Computed values

Compound; Space group; Theory; Small-sphere absorption in water over the 400–700 nm range [μm²/μm³]; Small-sphere absorption in water over the 700–1350 nm range [μm²/μm³]
PdIrTe6; R-3, No. 148; r²SCAN+rVV10; 13; 3.3